First-principles data

| compound | space group | theory | remark | adsorption energy of CO calculated with the r²SCAN functional [eV] |
|---|---|---|---|---|
| Tm5Pt3 | P6_3/mcm, no. 193 | r2SCAN meta-GGA | −3.03 eV on another face | -2.451 |